Ce₃Ga (Pm-3m, cubic)
functional: DFT (r2SCAN)
volumetric mass density: 7.84 g cm⁻³
energy relative to the most stable decomposition products: 3 meV per atom
crystal binding energy relative to isolated atoms: 4.02 eV atom⁻¹
density of states at the Fermi level: 1.59 per eV per atom